Computed values

Ga4Au3IrSr2 (P-4m2) by r²SCAN => unscreened plasma energy of free electrons 4.09 eV, least unscreened plasma energy over polarisations 1.51 eV, lowest plasmon 12.11 eV, plasmonic quality −ε1/ε2 at 633 nm 0.79, sunlight absorbed by an opaque piece 33 %, daylight through a 10 nm film 32 %
2H-NbS2 (P63/mmc) by r2SCAN+rVV10 => unscreened plasma energy of free electrons 4.21 eV, least unscreened plasma energy over polarisations 2.00 eV, lowest plasmon 8.37 eV, plasmonic quality −ε1/ε2 at 633 nm 0.11, sunlight absorbed by an opaque piece 58 %, daylight through a 10 nm film 67 %
Ni2S (Cmc21) by r²SCAN => unscreened plasma energy of free electrons 2.97 eV, least unscreened plasma energy over polarisations 2.47 eV, lowest plasmon 21.65 eV, sunlight absorbed by an opaque piece 49 %, daylight through a 10 nm film 27 %, width of hyperbolic range 0.00 eV
Mo5W6Nb (Immm) by r²SCAN => unscreened plasma energy of free electrons 6.43 eV, least unscreened plasma energy over polarisations 6.12 eV, lowest plasmon 12.42 eV, sunlight absorbed by an opaque piece 36 %, daylight through a 10 nm film 17 %, width of hyperbolic range 0.00 eV